{"compound": "YPd3Cu2", "space_group": "P6/mmm", "method": "r2SCAN meta-GGA", "energy above the convex hull [meV per atom]": 126, "E_coh [eV/atom]": 4.50, "electronic DOS g(EF) [per eV per atom]": 0.46, "band-structure Sommerfeld coefficient γ_band [mJ/(mol K²)]": 6.48, "D_calc [g/cc]": 8.96}
{"compound": "La2Co2GeSi", "space_group": "P4mm", "method": "r2SCAN meta-GGA", "energy above the convex hull [meV per atom]": 56, "E_coh [eV/atom]": 4.92, "electronic DOS g(EF) [per eV per atom]": 0.37, "band-structure Sommerfeld coefficient γ_band [mJ/(mol K²)]": 5.28, "D_calc [g/cc]": 6.71}
{"compound": "Cs2KCr2Br7", "space_group": "I4/mmm", "method": "r²SCAN+U+rVV10", "energy above the convex hull [meV per atom]": 43, "electronic DOS g(EF) [per eV per atom]": 0.18, "band-structure Sommerfeld coefficient γ_band [mJ/(mol K²)]": 4.9, "D_calc [g/cc]": 4.17}
{"compound": "Hf4Ti3", "space_group": "P63/m", "method": "r2SCAN meta-GGA", "energy above the convex hull [meV per atom]": 49, "E_coh [eV/atom]": 5.61, "electronic DOS g(EF) [per eV per atom]": 0.85, "band-structure Sommerfeld coefficient γ_band [mJ/(mol K²)]": 14.07, "D_calc [g/cc]": 10.07, "heat of formation with spin-orbit effects included [eV/atom]": 0.035}